PBEsol+DMFT gives a NaFeP(101) slab (space group P4/nmm) (slab thickness = 13.1 Å) a γ of 8.202 mJ/(mol K²).